| Crystal | System | Functional | Density of states within about 0.4 eV of the Fermi level [states/eV per atom] |
|---|---|---|---|
| hexagonal NbB₂ | Br_B, 12.5% Br substitution | SCAN+rVV10 | 0.385 |